Within r2SCAN, V4ZnGaN2 in P-6m2 is found to have a volume of the unit cell (Z = 1) of 92.88 Å³.
FeCo₂AlC in P4/mmm was studied in HSE06, where its volume of the unit cell (Z = 1) equals 53.33 Å³.
Pb₂PoO₆ in P-31m was studied in r2SCAN, where its volume of the unit cell (9 atoms) equals 129.2 Å³.
Within r2SCAN+D3, calcium disulfide in I4/mcm is found to have a volume of the unit cell of 246.2 Å³, a number of formula units Z of 4 and a volume per atom of 20.52 Å³.